Calculated properties

With r2SCAN+rVV10, we obtain for ordered Mg₀.₅Cd₀.₅GeAs₂ [I-4] an rms vibrational amplitude of arsenic in the c direction at 298 K of 0.106 Å and an rms displacement of As perpendicular to c at 298 K of 0.100 Å. Calculations on Sr3Al2MoO9 [P-3m1] with DFT (r2SCAN) yield an rms vibrational amplitude of oxygen in the c direction at 298 K of 0.077 Å and an rms displacement of O perpendicular to c at 298 K of 0.077 Å. Calculations on KBe₂B₃O₇ [C2/c] with DFT (r2SCAN) yield a u_rms(K) along a at 298 K of 0.101 Å, a r.m.s. amplitude of vibration of potassium parallel to the b axis at 298 K of 0.107 Å, an rms vibrational amplitude of potassium in the c direction at 298 K of 0.129 Å, a u_rms(Be) along a at 298 K of 0.080 Å, a r.m.s. amplitude of vibration of beryllium parallel to the b axis at 298 K of 0.073 Å and an rms vibrational amplitude of beryllium in the c direction at 298 K of 0.099 Å. Calculations on ordered Hg₀.₂₅Zn₀.₇₅S [Pmn2₁] with DFT (r2SCAN) yield a u_rms(Hg) along a at 298 K of 0.135 Å, a r.m.s. amplitude of vibration of mercury parallel to the b axis at 298 K of 0.138 Å, an rms vibrational amplitude of mercury in the c direction at 298 K of 0.135 Å, a u_rms(Zn) along a at 298 K of 0.109 Å, a r.m.s. amplitude of vibration of zinc parallel to the b axis at 298 K of 0.109 Å and an rms vibrational amplitude of zinc in the c direction at 298 K of 0.109 Å. With r2SCAN+rVV10, we obtain for PrOBr [P4/nmm] an rms vibrational amplitude of praseodymium in the c direction at 298 K of 0.092 Å, an rms displacement of Pr perpendicular to c at 298 K of 0.070 Å, an rms vibrational amplitude of oxygen in the c direction at 298 K of 0.101 Å, an rms displacement of O perpendicular to c at 298 K of 0.075 Å, an rms vibrational amplitude of bromine in the c direction at 298 K of 0.103 Å and an rms displacement of Br perpendicular to c at 298 K of 0.104 Å. With DFT (r2SCAN), we obtain for Ga₄SiO₈ [C2/m] a u_rms(Ga) along a at 298 K of 0.064 Å, a r.m.s. amplitude of vibration of gallium parallel to the b axis at 298 K of 0.055 Å, an rms vibrational amplitude of gallium in the c direction at 298 K of 0.062 Å, a u_rms(Si) along a at 298 K of 0.071 Å, a r.m.s. amplitude of vibration of silicon parallel to the b axis at 298 K of 0.060 Å and an rms vibrational amplitude of silicon in the c direction at 298 K of 0.065 Å. Calculations on Sr₃Fe₂(SeO₃)₆ [R-3c] with r2SCAN+U yield an rms vibrational amplitude of strontium in the c direction at 298 K of 0.109 Å, an rms displacement of Sr perpendicular to c at 298 K of 0.091 Å, an rms vibrational amplitude of iron in the c direction at 298 K of 0.094 Å, an rms displacement of Fe perpendicular to c at 298 K of 0.080 Å, an rms vibrational amplitude of selenium in the c direction at 298 K of 0.094 Å and an rms displacement of Se perpendicular to c at 298 K of 0.091 Å. With r2SCAN+rVV10, we obtain for Cs₃In₂Cl₉ [R-3c] an rms vibrational amplitude of cesium in the c direction at 298 K of 0.173 Å, an rms displacement of Cs perpendicular to c at 298 K of 0.155 Å, an rms vibrational amplitude of indium in the c direction at 298 K of 0.133 Å, an rms displacement of In perpendicular to c at 298 K of 0.127 Å, an rms vibrational amplitude of chlorine in the c direction at 298 K of 0.158 Å and an rms displacement of Cl perpendicular to c at 298 K of 0.150 Å. With r2SCAN+rVV10, we obtain for ZnAs₂O₄ [P2₁/c] a u_rms(O) along a at 298 K of 0.117 Å, a r.m.s. amplitude of vibration of oxygen parallel to the b axis at 298 K of 0.119 Å and an rms vibrational amplitude of oxygen in the c direction at 298 K of 0.129 Å. With DFT (r2SCAN), we obtain for Cu3AuS2 [P1] a u_rms(S) along a at 298 K of 0.116 Å, a r.m.s. amplitude of vibration of sulfur parallel to the b axis at 298 K of 0.129 Å and an rms vibrational amplitude of sulfur in the c direction at 298 K of 0.101 Å. With DFT (r2SCAN), we obtain for Zr₅Ni₄Al [P4/m] an rms vibrational amplitude of zirconium in the c direction at 298 K of 0.074 Å, an rms displacement of Zr perpendicular to c at 298 K of 0.086 Å, an rms vibrational amplitude of nickel in the c direction at 298 K of 0.116 Å, an rms displacement of Ni perpendicular to c at 298 K of 0.084 Å, an rms vibrational amplitude of aluminum in the c direction at 298 K of 0.096 Å and an rms displacement of Al perpendicular to c at 298 K of 0.083 Å. Calculations on BaLaBS4 [P21/m] with DFT (r2SCAN) yield a u_rms(Ba) along a at 298 K of 0.131 Å, a r.m.s. amplitude of vibration of barium parallel to the b axis at 298 K of 0.106 Å, an rms vibrational amplitude of barium in the c direction at 298 K of 0.096 Å, a u_rms(La) along a at 298 K of 0.100 Å, a r.m.s. amplitude of vibration of lanthanum parallel to the b axis at 298 K of 0.117 Å and an rms vibrational amplitude of lanthanum in the c direction at 298 K of 0.087 Å. Calculations on Sr₂PdSn₂O₈ [C2/m] with DFT (r2SCAN) yield a u_rms(Sr) along a at 298 K of 0.078 Å, a r.m.s. amplitude of vibration of strontium parallel to the b axis at 298 K of 0.081 Å, an rms vibrational amplitude of strontium in the c direction at 298 K of 0.089 Å, a u_rms(Pd) along a at 298 K of 0.066 Å, a r.m.s. amplitude of vibration of palladium parallel to the b axis at 298 K of 0.063 Å and an rms vibrational amplitude of palladium in the c direction at 298 K of 0.055 Å. Calculations on CuHg₂GaS₄ [I-4] with DFT (r2SCAN) yield an rms vibrational amplitude of sulfur in the c direction at 298 K of 0.109 Å and an rms displacement of S perpendicular to c at 298 K of 0.105 Å. Calculations on YPSe₃S [P-1] with r2SCAN+rVV10 yield a u_rms(Se) along a at 298 K of 0.134 Å, a r.m.s. amplitude of vibration of selenium parallel to the b axis at 298 K of 0.151 Å, an rms vibrational amplitude of selenium in the c direction at 298 K of 0.134 Å, a u_rms(S) along a at 298 K of 0.132 Å, a r.m.s. amplitude of vibration of sulfur parallel to the b axis at 298 K of 0.117 Å and an rms vibrational amplitude of sulfur in the c direction at 298 K of 0.167 Å. With DFT (r2SCAN), we obtain for Gd₂HfO₅ [Pnma] a u_rms(Gd) along a at 298 K of 0.068 Å, a r.m.s. amplitude of vibration of gadolinium parallel to the b axis at 298 K of 0.064 Å, an rms vibrational amplitude of gadolinium in the c direction at 298 K of 0.066 Å, a u_rms(Hf) along a at 298 K of 0.058 Å, a r.m.s. amplitude of vibration of hafnium parallel to the b axis at 298 K of 0.057 Å and an rms vibrational amplitude of hafnium in the c direction at 298 K of 0.060 Å.